We ran DFT-PBEsol on GeSnO4 (space group #47) and found that its cell volume is 130.7 Å³ and its number of formula units Z is 2.
We ran DFT (r2SCAN) on CuInSiTe3Se (space group #1) and found that its volume of the unit cell is 204.1 Å³, its number of formula units Z is 1 and its volume per atom is 29.16 Å³.